Q: What does DFT (r2SCAN) give for Ca3NbO6 (R-3) (remark: has imaginary modes; without LO-TO splitting)?
A: The highest phonon wavenumber at q = 0 (without LO–TO splitting) is 721 cm-1.

Task: estimate the MACE-MPA-0 (machine-learned potential) result for tetragonal Pt2Ir3Al5 intermetallic (P4/mmm, No. 123) (remark: without LO-TO splitting).
Answer: highest phonon wavenumber at q = 0 (without LO–TO splitting) 362 cm-1

Q: What does PET-OMAD-S (machine-learned potential) give for trigonal zirconium tungsten nitride (ZrW5N6) (P-3m1, No. 164) (remark: without LO-TO splitting)?
A: The highest phonon wavenumber at q = 0 (without LO–TO splitting) is 564 cm-1.

Task: estimate the r2SCAN+D4 result for hexagonal Ti3GeC2 (P6_3/mmc, No. 194) (remark: without LO-TO splitting).
Answer: highest phonon wavenumber at q = 0 (without LO–TO splitting) 681 cm-1
When Ti3GeC2 (P63/mmc) is measured, the highest zone-centre phonon is 664 cm⁻¹ (highest Raman-active mode, A1g, Raman spectroscopy).